Computed values

tetragonal AlBN2 (P-4m2, tetragonal), +1.5% shear strain between [001] and [100] by r²SCAN → avg. NN distance rNN 1.707 angstrom, minimum first-shell distance around Al 1.825 angstrom, longest center-to-vertex distance in the Al coordination polyhedron 1.841 angstrom
Ti2V2Si3Ge (Pmm2), +3% uniaxial strain along [001], other dimensions held by GGA-PBEsol → avg. NN distance rNN 2.537 angstrom, minimum first-shell distance around Ti 2.581 angstrom, longest center-to-vertex distance in the Ti coordination polyhedron 2.968 angstrom
cubic Ti3AlB (Pm-3m, cubic), on the lattice of Ti3AlC by GGA-PBEsol → avg. NN distance rNN 2.242 angstrom, mean B-site bond distance (CN = 6) 2.071 angstrom
ScCu2Ga (Fm-3m), on the lattice of ScNi2Ga by GGA-PBEsol → avg. NN distance rNN 2.582 angstrom, mean Cu-site bond distance (CN = 8) 2.582 angstrom
rock-salt yttrium antimonide, (001) face, 12.4 Å film by GGA-PBE → avg. NN distance rNN 3.060 angstrom, film thickness t from the outermost nuclear positions 9.570 angstrom, shortest nearest-neighbor distance 3.012 angstrom
tetragonal SrAl4 (I4/mmm, tetragonal), on the lattice of SrGa4 by GGA-PBEsol → avg. NN distance rNN 2.708 angstrom, d_avg (Al site to first-shell neighbours) 2.600 angstrom
trigonal ordered Ga0.5Sc0.5N (P3m1, trigonal), on the lattice of GaAlN2 by GGA-PBEsol → avg. NN distance rNN 1.891 angstrom, mean Sc-site bond distance (CN = 4) 1.961 angstrom
hexagonal RbLiO (P63/mmc, hexagonal), (11-20) face, 3.4 Å film by DFT-LDA → avg. NN distance rNN 2.003 angstrom, film thickness t from the outermost nuclear positions 4.510 angstrom, shortest nearest-neighbor distance 1.748 angstrom